Calculated properties

## AlBaSnZn2 [I4mm, tetragonal]
vdW-DF-cx results
unit cell volume: 235.9 Å³
number of formula units Z: 2

## BiF6Pb [Fm-3m, cubic]
r²SCAN results
unit cell volume: 726.4 Å³
number of formula units Z: 4

## SiTaTe [P4/nmm, tetragonal]
rVV10 results
unit cell volume: 130.1 Å³
number of atoms in the cell: 6
volume per atom: 21.68 Å³

## Cl12MoRb2W [R-3m, rhombohedral]
r²SCAN results
unit cell volume (hexagonal axes, 48 atoms): 1351 Å³
volume per atom: 28.14 Å³